First-principles data

PbHgS₂ (space group P3m1) was studied in PET-OMat-S (machine-learned potential), where its unit cell volume equals 125.7 Å³ and its number of atoms in the cell equals 4.
Ba₂MnTeO₆ (space group Fm-3m) was studied in PBE0 (remark: not the ground state), where its volume of the conventional unit cell equals 555.1 Å³ and its number of formula units Z equals 4.
AgInF₆ (space group R-3) was studied in r2SCAN, where its volume of the unit cell (hexagonal axes) equals 333.1 Å³ and its number of formula units Z equals 3.
Ti₄Fe₂Ir₄Pd₂Zn₃Ga (space group Fmm2) was studied in MACE-MPA-0 (machine-learned potential), where its unit cell volume equals 903.7 Å³ and its number of formula units Z equals 4.
Within r2SCAN, ScZnIn (space group P6₃mc) is found to have a unit-cell volume (6 atoms) of 120.5 Å³.
Within vdW-DF-C09, 4H-Ge is found to have a unit cell volume (8 atoms) of 189.5 Å³ and a volume per atom of 23.69 Å³.
Within PET-OMat-S (machine-learned potential), VRuCoNi (space group Pmmm) is found to have a cell volume of 47.80 Å³, a number of atoms in the cell of 4 and a volume per atom of 11.95 Å³.
HfSnSi₂O₈ (space group P3) was studied in PBE, where its unit cell volume equals 243.7 Å³ and its number of formula units Z equals 1.
Within r²SCAN+rVV10, BaPdS₆ (space group P4₂/m) is found to have a unit cell volume of 400.6 Å³, a number of atoms in the cell of 16 and a volume per atom of 25.04 Å³.
Within r2SCAN, Rh3Bi2S2 (space group R-3m) is found to have a cell volume V (hexagonal axes) of 405.3 Å³, a number of atoms in the cell of 21 and a volume per atom of 19.30 Å³.
Within PET-MAD-S 1.6 (machine-learned potential), BeZnSe₂ (space group R3m) is found to have a unit cell volume (hexagonal axes, Z = 3) of 239.1 Å³ and a volume per atom of 19.93 Å³.
Ge3Hf3N8 (space group P-6) was studied in MACE-MPA-0 (machine-learned potential), where its unit cell volume equals 207.2 Å³ and its number of formula units Z equals 1.